PET-OMat-S (machine-learned potential) run on orthorhombic Si7C3 in Imm2, No. 44 finished: unit-cell volume = 289.3 Å³, number of atoms in the cell = 20, volume per atom = 14.47 Å³
DFT-r2SCAN run on cubic MgMnGe in F-43m, No. 216 finished: unit cell volume = 237.2 Å³, number of atoms in the cell = 12
r2SCAN+D3(BJ) run on SnSeTe in P1 finished: conventional cell volume = 203.9 Å³, number of atoms in the cell = 6, volume per atom = 33.99 Å³
r2SCAN+rVV10 run on TlAl4As5 in I-4 finished: volume of the unit cell = 478.4 Å³, number of formula units Z = 2
DFT-r2SCAN run on hexagonal Y3Mg3RhIrCu in P-6, No. 174 finished: unit cell volume (9 atoms) = 186.0 Å³
DFT-PBE run on α-LaC2 finished: cell volume (6 atoms) = 102.5 Å³
PBE+D3 run on spinel Sn3N4 in Fd-3m finished: unit cell volume (Z = 8) = 747.0 Å³
r2SCAN+D3(BJ)-ATM+SOC run on tetragonal CaMgAg5 in I-4m2, No. 119 finished: volume of the unit cell (Z = 2) = 272.2 Å³, volume per atom = 19.44 Å³
rev-vdW-DF2 run on orthorhombic TiOBr in Pmmn, No. 59 finished: conventional cell volume = 107.7 Å³, number of formula units Z = 2
SevenNet-l3i5 (machine-learned potential) run on cubic LiAl3Cu12 in Im-3m, No. 229 finished: cell volume V = 395.8 Å³, number of formula units Z = 2
DFT-r2SCAN run on tetragonal HfAu in P4/nmm, No. 129 finished: unit cell volume (4 atoms) = 76.72 Å³
SevenNet-0 (machine-learned potential) run on tetragonal BaNiSnGe2 in I4mm, No. 107 finished: volume of the unit cell = 225.2 Å³, number of atoms in the cell = 10, volume per atom = 22.52 Å³
DFT-r2SCAN run on hexagonal TiC in P63/mmc, No. 194 finished: cell volume (Z = 8) = 162.4 Å³, volume per atom = 10.15 Å³
PBE+D3 run on S2O7I3Cl3 in P1 finished: cell volume V (15 atoms) = 356.7 Å³
DFT-r2SCAN run on bunsenite (NiO) (remark: not the ground state) finished: unit cell volume = 73.44 Å³, number of atoms in the cell = 8
DFT-r2SCAN run on orthorhombic Rh3GeBi2 in Cmc21, No. 36 finished: unit cell volume (Z = 4) = 455.9 Å³
DFT-PBEsol run on cubic La3Cu3Sb4 in I-43d, No. 220 finished: unit cell volume = 926.1 Å³, number of atoms in the cell = 40
r2SCAN+rVV10 run on orthorhombic TlFeTe2 in Fdd2, No. 43 finished: volume of the conventional unit cell (32 atoms) = 1043 Å³
DFT-PBEsol run on hexagonal RbAgS in P-6m2, No. 187 finished: cell volume = 78.56 Å³, number of formula units Z = 1, volume per atom = 26.19 Å³
DFT-r2SCAN run on cubic LiSrAs in P213, No. 198 finished: unit cell volume (Z = 4) = 328.4 Å³, volume per atom = 27.37 Å³
r2SCAN+rVV10 run on rhombohedral TlSmTe2 in R-3m, No. 166 finished: unit cell volume (hexagonal axes, 12 atoms) = 420.7 Å³, volume per atom = 35.06 Å³
DFT-PBEsol run on orthorhombic Cd2SSe in Pmn21, No. 31 finished: unit cell volume = 213.7 Å³, number of formula units Z = 2, volume per atom = 26.72 Å³
r2SCAN+rVV10 run on orthorhombic GeSb2Te4 in Pbam, No. 55 finished: unit cell volume = 467.9 Å³, number of formula units Z = 2, volume per atom = 33.42 Å³
PBE+D3(BJ) run on trigonal Zr2SSe3 in P-3m1, No. 164 finished: unit cell volume (12 atoms) = 282.7 Å³
DFT-r2SCAN run on α′-Ag3In finished: cell volume V = 73.57 Å³, number of atoms in the cell = 4
rVV10 run on Hf2SSe2Te in P3m1 finished: unit cell volume = 159.6 Å³, number of formula units Z = 1
DFT-r2SCAN run on Sn in Fm-3m finished: unit-cell volume = 109.3 Å³, number of atoms in the cell = 4
DFT-r2SCAN run on BaLiPt in P4/nmm finished: cell volume V = 146.8 Å³, number of formula units Z = 2
DFT (LDA) run on B2 AuCd in Pm-3m finished: conventional cell volume = 35.65 Å³, number of atoms in the cell = 2
TPSS run on LiPtAgGa in F-43m finished: unit cell volume (Z = 4) = 242.1 Å³, volume per atom = 15.13 Å³
DFT-r2SCAN run on LaScNi2Al4 in Amm2 finished: unit cell volume = 284.1 Å³, number of formula units Z = 2
DFT (LDA) run on α-quartz GeO2 in P3221 finished: unit cell volume = 116.5 Å³, number of formula units Z = 3